C12H8Cu3N14O6 in P-1 / r2SCAN+rVV10 / minimum C–H interatomic distance 1.08 Å / N–N nearest-neighbor distance 1.14 Å / minimum C–O interatomic distance 1.24 Å / minimum O–N interatomic distance 1.33 Å / minimum C–N interatomic distance 1.35 Å / minimum Cu–O interatomic distance 1.91 Å
α-SnSe in Pnma, interstitial Se / r2SCAN+rVV10 with HSE06 band edges (remark: further charges may be stable) / FWHM at room temperature of the luminescence from hole capture by a centre of charge -2 0.29 eV
Cu10Sb3 in P63/m, #176, neutral vacant Sb site, Sb-rich / r²SCAN (remark: ends as Cu on Sb's site beside a vacancy of Cu) / unrelaxed defect formation energy 1.41 eV / change in total magnetic moment 0.0 μ_B
Ca4Ta2O9 in P-3c1, #165 / r²SCAN / slope of Eg versus pressure 12.9 meV/GPa / calculated volume deformation potential of the band gap aV -1.63 eV / calculated change in the smallest direct energy gap per unit volumetric strain -1.63 eV / hydrostatic bulk modulus 127 GPa
Hf4Fe2Ga5 in P2/m, #10 / r²SCAN / mean combined spin moment of each Fe atom and the polarization it induces 0.83 μ_B
trigonal La2O3 (0001) deposited on hexagonal Si3N4 (0001) / r2SCAN+rVV10 with HSE06 band edges / VBO (La2O3 relative to Si3N4) -2.13 eV / CBO (La2O3 relative to Si3N4) -2.65 eV
Al2Te3 (dialuminum tritelluride) in Cc, #9 / r²SCAN / modulus of rigidity 18 GPa / Young's modulus 43 GPa
Tl(0001) on Pd-ended PdCoO2(0001) (delafossite structure) / r2SCAN+rVV10 / interface separation energy 3.10 J m⁻² / work of adhesion (capped at twice the metal surface energy) 0.94 J m⁻² / wetting angle 0 deg / equilibrium interfacial distance d0 2.20 Å